First-principles data

cubic AlN (F-43m), +3% axial strain in the [001] direction; evGW@r2SCAN; computed band-gap energy: 5.44 eV [experiment: unstrained AlN (zincblende, F-43m): band gap 5.34 eV]
Rh2InGa (P4/mmm); r2SCAN+rVV10; computed band-gap energy: 0.00 eV